Computed values

When GaAlBP3 [Imm2] is calculated with PET-OMAD-S (machine-learned potential), the unit cell volume is 204.7 Å³ and the number of atoms in the cell is 12.
We ran r2SCAN on MgCdSTe [P3m1] and found that its volume of the unit cell is 116.4 Å³ and its number of atoms in the cell is 4.
When HfSi [Cmmm] is calculated with LDA, the conventional cell volume is 66.33 Å³ and the number of atoms in the cell is 4.
We ran r2SCAN on SnGeSe4 [P-42c] and found that its unit cell volume is 354.3 Å³ and its number of formula units Z is 2.
We ran HSEsol on Mg5Cd24SnSe30 [P1] and found that its unit cell volume (Z = 1) is 1669 Å³ and its volume per atom is 27.82 Å³.
When Ti3Pt2NiSi3 [Cc] is calculated with SevenNet-l3i5 (machine-learned potential), the unit cell volume (36 atoms) is 580.9 Å³ and the volume per atom is 16.13 Å³.
We ran TM on KTiCl3 [P63/mmc] and found that its unit cell volume is 235.1 Å³, its number of formula units Z is 2 and its volume per atom is 23.51 Å³.
When In4AlPAs4 [Imm2] is calculated with r2SCAN, the unit-cell volume is 534.2 Å³ and the number of formula units Z is 2.
We ran r2SCAN on Li2ThP2 [P-3m1] and found that its unit cell volume is 103.9 Å³, its number of formula units Z is 1 and its volume per atom is 20.78 Å³.
We ran r2SCAN on Y6Cu6Te2Se [P-62m] and found that its volume of the unit cell (15 atoms) is 339.6 Å³.
We ran PET-OMAD-S (machine-learned potential) on NbC2 [P63/mmc] (remark: doubtful: it relaxed to a cell whose proportions differ from the given one's by over 8%) and found that its volume of the unit cell is 105.6 Å³ and its number of formula units Z is 4.
We ran PBE+D3(BJ) on BiSbS3 [R3m] and found that its unit cell volume (hexagonal axes, 15 atoms) is 367.2 Å³.
We ran HISS on BaSrCd4In2Ga2 [Amm2] and found that its unit-cell volume is 526.4 Å³, its number of formula units Z is 2 and its volume per atom is 26.32 Å³.
When NiAuCu2In2 [P3m1] is calculated with MACE-MPA-0 (machine-learned potential), the unit-cell volume is 95.05 Å³ and the number of formula units Z is 1.
We ran r2SCAN+U on NaBaLaWO6 [P21] and found that its volume of the unit cell (20 atoms) is 283.0 Å³.
We ran PBEsol on Ta3Nb3AsP5 [Cm] and found that its unit cell volume is 378.3 Å³, its number of atoms in the cell is 24 and its volume per atom is 15.76 Å³.
We ran PET-OMat-S (machine-learned potential) on Fe2Ni7 [P-62m] and found that its volume of the unit cell is 99.66 Å³ and its number of formula units Z is 1.
When Ta3TeSe5 [Cm] is calculated with r2SCAN+rVV10, the conventional cell volume (54 atoms) is 1236 Å³.
We ran r2SCAN on PbLa2S4 [Fd-3m] and found that its volume of the unit cell is 1779 Å³ and its number of atoms in the cell is 56.
We ran HSE06 on Ga3Al4Sb7 [I-4m2] and found that its volume of the conventional unit cell (28 atoms) is 817.0 Å³ and its volume per atom is 29.18 Å³.
We ran HSE06 on KNa2P [Pmmn] and found that its conventional cell volume (Z = 2) is 224.7 Å³.
When BaMgPt2Sn [I-4m2] is calculated with r2SCAN, the unit cell volume is 233.9 Å³ and the number of atoms in the cell is 10.
We ran PBEsol on Mn2PtPd [Pmmm] (remark: not the ground state) and found that its volume of the unit cell is 57.69 Å³ and its number of formula units Z is 1.
When Li2NbAsO6 [R-3] is calculated with PET-OMat-S (machine-learned potential), the conventional cell volume (hexagonal axes, 30 atoms) is 299.3 Å³.
When IrCo3Si8 [Cmmm] is calculated with r2SCAN, the unit cell volume (24 atoms) is 316.0 Å³ and the volume per atom is 13.17 Å³.
We ran r2SCAN+rVV10 on TlCaGeBr5 [C2/c] and found that its unit cell volume (32 atoms) is 1094 Å³ and its volume per atom is 34.19 Å³.
We ran r2SCAN on SnWO4 [Cmc21] and found that its cell volume is 332.2 Å³, its number of formula units Z is 4 and its volume per atom is 13.84 Å³.
When Ti3Mn2FeN [F-43m] is calculated with r2SCAN, the volume of the conventional unit cell is 1398 Å³ and the number of atoms in the cell is 112.
We ran PBE on NaAuHg [P-6m2] and found that its unit cell volume (Z = 1) is 69.33 Å³.
When LaI3 [R-3] is calculated with PET-OMat-S+D3(BJ) (machine-learned potential), the unit-cell volume (hexagonal axes, 24 atoms) is 1106 Å³.
We ran r2SCAN+rVV10 on LaYCrN4 [P21] and found that its cell volume V (14 atoms) is 200.3 Å³.
We ran PBEsol on CaMn2PAs [P3m1] and found that its volume of the conventional unit cell (5 atoms) is 91.19 Å³.